First-principles data

According to r2SCAN+rVV10, monoclinic Ta-Zr-V compound Ta10ZrV (C2/m) has a DOS near EF (about ±0.4 eV) of 1.375 states/eV per atom.